First-principles data

compound, symmetry, method, worst-axis ρ0λ [×10⁻¹⁶ Ω m²]
ZnPt3Mg4, I4/mmm, r2SCAN meta-GGA, 12.7
In9Ir2, P21/c, r2SCAN meta-GGA, 48.2
CuAu4Zn5, P4/mmm, r2SCAN meta-GGA, 11.1
PdNbB, Cmcm, r2SCAN meta-GGA, 24.4
Ga2Hf4CN, P-3m1, r2SCAN meta-GGA, 21.4
ZnRh5Ta4, P4/mmm, r2SCAN meta-GGA, 11.0
In2Pd8Sb, C2/m, r2SCAN meta-GGA, 12.5
Zn2Rh3Y, P6/mmm, r2SCAN meta-GGA, 16.4